Simulation summary

1. K$_2$CeYS$_4$ (P2/m): r2SCAN+rVV10 magnetic moment per formula unit 1.00 μB
2. monoclinic barium bismuth oxide (C2/m): r2SCAN total magnetic moment 0.00 μB per formula unit
3. CuFeCl$_3$I (P1): HSE06 (remark: not the ground state) magnetic moment per formula unit 5.00 μB
4. Sc$_5$Be$_6$Si$_6$ (P$\bar{3}$1m): PBE total magnetic moment 0.00 μB per formula unit
5. Ba$_3$Bi$_4$ (Cmcm): r2SCAN+rVV10 net magnetic moment 0.00 μB/formula unit
6. Li$_2$CrO$_3$ (Fddd): r2SCAN+U net magnetic moment 0.00 μB per formula unit
7. In$_3$Ta$_3$O$_6$(BO$_3$)$_2$ (P31m): r2SCAN+rVV10 total spin moment 0.00 μB/formula unit
8. Hf$_3$CdN (Pm$\bar{3}$m): r2SCAN total magnetic moment 0.00 μB per formula unit
9. HfMnPt$_2$ (P4/mmm): LDA (VWN) (remark: other calculations of this phase find no net moment) total spin moment per formula unit 2.89 μB
10. CsAuMnTe$_2$ (Cmme): PBEsol (remark: not the ground state) total spin moment 5.0 μB per formula unit
11. Ra$_2$Pd$_2$Au (Cmmm): r2SCAN magnetic moment per formula unit 0.00 μB
12. MoO2 (I41/amd): r2SCAN+U total spin moment per formula unit 2.00 μB